DFT results

formula, symmetry, system, theory, remark, result
C31H19N3, #9, pressure: 4.5 GPa, r2SCAN+D3(BJ), doubtful: the cell isn't fully relaxed, average electron effective mass 3.68 m_0
Sr4SnN4, #2, -, "AMSET without the carriers' screening of phonons (r2SCAN's bands fitted to HSE06's, with spin-orbit coupling)", -, "fraction of hole scattering due to polar phonons in the pure crystal at 600 K 97 %; thermoelectric power factor (PF) anisotropy ratio, best/worst axis, with hole doping optimized for the best axis (AMSET, T = 600 K) 2.0; p-type PF_max (AMSET, best axis, 600 K) 3.9 μW/(cm K²); hole conductivity σp from AMSET (10¹⁹ holes/cm³, 600 K) 2 S/cm; hole mobility at p = 10¹⁹ cm⁻³ and 600 K (AMSET) 1 cm2/V·s"
RuPd4Pt5, #123, -, DFT (r2SCAN), -, average volume of ruthenium atoms by Bader partitioning 12.9 Å³; average volume of palladium atoms by Bader partitioning 14.0 Å³; average volume of platinum atoms by Bader partitioning 16.1 Å³
Hf15PtC8N8, P1, (010) surface, DFT (r2SCAN), -, specific surface energy 1.88 J/m²
La5Mo2O12, P1, at 600 K, r2SCAN+U, -, lattice thermal conductivity (κl) along [100] 2.2 W m-1 K-1; LTC along the b-axis 2.6 W m-1 K-1; lattice part of the thermal conductivity along c 2.2 W m-1 K-1
PtS2, #186, "two-dimensional (2D) nanosheet, 4-layer-thick film", r2SCAN+D3(BJ), -, cleaving energy 0.43 J/m²
YPtF7, #14, -, DFT (r2SCAN), -, E_hull 0.0 meV atom⁻¹; cohesive energy Ec 4.62 eV/atom; mass per unit volume 5.51 g/cm^3; formation energy with SOC -2.867 eV/atom
Ag2AsOF5, #44, -, DFT (r2SCAN), -, largest electronic linear electro-optic coefficient r^el 1.34 pm/V
ordered Mg0.25Zn0.75Ni, #123, -, DFT (r2SCAN), -, modulus of rigidity 64.8 GPa; E 169 GPa; Poisson coefficient 0.31; mass per unit volume 7.89 g/cm^3; bulk modulus B 147 GPa; A^U 2.7
InGaGe2Te, #119, -, r2SCAN+rVV10, -, modulus of rigidity 29 GPa; E 74 GPa
cubic ScAl3(100)/cubic NbO(100), -, -, r2SCAN+rVV10, -, work of separation W_sep 3.75 J/m²; shortest film–substrate distance 2.56 Å; contact potential difference 1.15 eV
KOsOF4, #12, -, DFT (r2SCAN), -, E_hull 0.0 meV atom⁻¹; cohesive energy Ec 4.43 eV/atom; mass per unit volume 5.36 g/cm^3; formation energy with SOC -2.241 eV/atom